DFT results

With r²SCAN, we obtain for the point defect Sn_P^0 in SnSr4P (P4/mmm, tetragonal) (24-atom cell, μi = μi(pure element)) a defect formation energy of 1.11 eV.
With r²SCAN with HSE06 band edges, we obtain for Y on Ba's site in BaLa2PtO5 (P4/mbm) a zero phonon line (hole capture at charge 0) of 2.75 eV, a relaxation energy (hole capture at charge 0) of 1.15 eV, a mean phonon energy (hole capture at charge 0) of 63 meV, a lower bound on the Huang Rhys factor (hole capture at charge 0) of 18.3, a classical barrier to nonradiative capture (hole capture at charge 0) of 0.56 eV and an emission peak if radiative (hole capture at charge 0) of 1.60 eV.
With r²SCAN+rVV10, we obtain for In2MgCu2S5 (Cm, monoclinic) a density of 4.23 g/cm³, an energy above competing phases of 30 meV/atom and a cohesive energy of 3.89 eV/atom.
Calculations on Sn6Sc5Y5 (Amm2, orthorhombic) with r²SCAN yield a mean Bader basin volume (Y) of 21.0 Å³, a mean Bader basin volume (Sc) of 14.1 Å³ and a mean Bader basin volume (Sn) of 39.7 Å³.
With r²SCAN, we obtain for MgZnGa5 (P4/mmm) (remark: metallic, and in good metals electrons carry most of the heat) a bulk over shear modulus of 5.94, a longitudinal sound speed of 3.56 km/s, a transverse sound speed of 1.32 km/s, a mean sound speed of 1.50 km/s, a Debye temperature of 170 K and a minimum lattice thermal conductivity of 0.50 W/(m K).
With spin-polarised G0W0@r²SCAN (with r²SCAN+U's spin-orbit coupling added), we obtain for CuAs2O6 (C2/m, monoclinic) a splitting of the conduction edge between the spins by G0W0 from r2SCAN with spin-orbit coupling of 0.00 eV, a band gap by G0W0 from r2SCAN with spin-orbit coupling of 2.53 eV and a margin from the conduction edge up to the lowest empty d level by G0W0 from r2SCAN with spin-orbit coupling of 0.00 eV.
With r²SCAN, we obtain for stillwellite-type BaBPO5 a vibrational free energy (50 K) of 98 meV/atom, a vibrational free energy (100 K) of 96 meV/atom, a vibrational free energy (200 K) of 88 meV/atom, a vibrational free energy (298 K) of 74 meV/atom, a vibrational free energy (600 K) of 1 meV/atom and a vibrational free energy (1000 K) of -145 meV/atom.
With r²SCAN, we obtain for Sr3RhTi2O9 (P4/mmm) a site moments (Rh) of 0.59 μB.
Calculations on AgCl2 (Cmcm) with the learned potential PET-MAD, at its own relaxed structure and not DFT's yield a volume in a learned potential, at its own relaxed structure of 24.20 Å³ per atom, a formation energy in a learned potential, at its own relaxed structures of -0.471 eV per atom and an energy above rivals in a learned potential, at its own relaxed structures of 44 meV per atom.
With r²SCAN, we obtain for the (100) surface plane of Zn2Ge2AsP3 (C2, monoclinic) (outermost layer half a plane of AsP, subsurface ZnGe, from the bulk band edges) a surface electron affinity of 4.04 eV.
With r²SCAN+rVV10, we obtain for PbTl2RbBr5 (Immm, orthorhombic) a volume of 39.8 Å³/atom.
With r²SCAN, we obtain for Pt2TaMg (P4/mmm, tetragonal) a bulk modulus of 178 GPa.